{"compound": "CoWF6", "space_group": "R-3", "system": "at the lattice parameters of CoCrF6", "method": "DFT-PBEsol", "net magnetic moment μ [μB per atom]": 0.12}